With DFT-r2SCAN, we obtain for Sc2Ni3IrSi4 (P-4m2) a single-crystal elastic constant C11 of 272 GPa, a single-crystal elastic constant C12 of 102 GPa, a single-crystal elastic constant C13 of 142 GPa, a single-crystal elastic constant C33 of 251 GPa, a single-crystal elastic constant C44 of 83.5 GPa and a single-crystal elastic constant C66 of 93.2 GPa. Calculations on SeS2 (P1) with r2SCAN+rVV10 yield a single-crystal elastic constant C24 of 1.0 GPa, a single-crystal elastic constant C25 of 0.3 GPa, a single-crystal elastic constant C26 of 0.4 GPa, a single-crystal elastic constant C34 of -4.0 GPa, a single-crystal elastic constant C35 of -1.2 GPa and a single-crystal elastic constant C36 of -0.4 GPa. Calculations on S$_{6}$Sc$_{4}$Y (Cmcm) with DFT-r2SCAN yield a single-crystal elastic constant C44 of 32.1 GPa, a single-crystal elastic constant C55 of 51.5 GPa and a single-crystal elastic constant C66 of 76.7 GPa. With r2SCAN+rVV10, we obtain for C$_{18}$H$_{8}$CuF$_{4}$N$_{2}$O$_{4}$ (P$\bar{1}$) a single-crystal elastic constant C24 of -0.8 GPa, a single-crystal elastic constant C25 of -1.4 GPa, a single-crystal elastic constant C26 of 8.0 GPa, a single-crystal elastic constant C34 of -4.0 GPa, a single-crystal elastic constant C35 of -3.8 GPa and a single-crystal elastic constant C36 of 0.8 GPa. Calculations on tetragonal yttrium sulfofluoride with DFT-r2SCAN yield a single-crystal elastic constant C11 of 192 GPa, a single-crystal elastic constant C12 of 76.7 GPa, a single-crystal elastic constant C13 of 78.1 GPa, a single-crystal elastic constant C33 of 176 GPa, a single-crystal elastic constant C44 of 59.4 GPa and a single-crystal elastic constant C66 of 79.6 GPa. With DFT-r2SCAN, we obtain for AgPt$_{4}$Sr (F$\bar{4}$3m) a single-crystal elastic constant C11 of 216 GPa, a single-crystal elastic constant C12 of 121 GPa and a single-crystal elastic constant C44 of 68.1 GPa. With DFT-r2SCAN, we obtain for Al$_{3}$B$_{2}$Fe$_{4}$ (P4/mmm) a single-crystal elastic constant C11 of 381 GPa, a single-crystal elastic constant C12 of 103 GPa, a single-crystal elastic constant C13 of 85.5 GPa, a single-crystal elastic constant C33 of 386 GPa, a single-crystal elastic constant C44 of 139 GPa and a single-crystal elastic constant C66 of 137 GPa. With r2SCAN+rVV10, we obtain for C8H9NO9Zn (P-1) a single-crystal elastic constant C11 of 39.9 GPa, a single-crystal elastic constant C12 of 15.8 GPa, a single-crystal elastic constant C13 of 15.6 GPa, a single-crystal elastic constant C22 of 58.2 GPa, a single-crystal elastic constant C23 of 22.3 GPa and a single-crystal elastic constant C33 of 55.0 GPa. Calculations on Sc2SbSe (Pmma) with DFT-r2SCAN yield a single-crystal elastic constant C11 of 146 GPa, a single-crystal elastic constant C12 of 55.7 GPa, a single-crystal elastic constant C13 of 53.0 GPa, a single-crystal elastic constant C22 of 117 GPa, a single-crystal elastic constant C23 of 44.1 GPa and a single-crystal elastic constant C33 of 119 GPa. With DFT-r2SCAN, we obtain for NbPt$_{6}$Y (P4/mmm) a single-crystal elastic constant C11 of 332 GPa, a single-crystal elastic constant C12 of 170 GPa, a single-crystal elastic constant C13 of 165 GPa, a single-crystal elastic constant C33 of 325 GPa, a single-crystal elastic constant C44 of 110 GPa and a single-crystal elastic constant C66 of 122 GPa. Calculations on TiCu2P (I41/amd) with DFT-r2SCAN yield a single-crystal elastic constant C11 of 247 GPa, a single-crystal elastic constant C12 of 144 GPa, a single-crystal elastic constant C13 of 115 GPa, a single-crystal elastic constant C33 of 265 GPa, a single-crystal elastic constant C44 of 67.4 GPa and a single-crystal elastic constant C66 of 129 GPa. Calculations on BaCrLaO$_{4}$ (I4mm) with r2SCAN+U and HSE06 yield a single-crystal elastic constant C11 of 265 GPa, a single-crystal elastic constant C12 of 76.9 GPa, a single-crystal elastic constant C13 of 89.8 GPa, a single-crystal elastic constant C33 of 252 GPa, a single-crystal elastic constant C44 of 64.2 GPa and a single-crystal elastic constant C66 of 78.9 GPa.